[PBEsol+DMFT at 600 K with a fixed double counting] GdNi4Cd (F-43m): magnetic ions' share of the states at the poorer edge of the gap by DMFT, taken as 0 if there is no gap or a wide band sets it = 0.00 %, electronic heat capacity coefficient by DMFT = 14.94 mJ/(mol K²)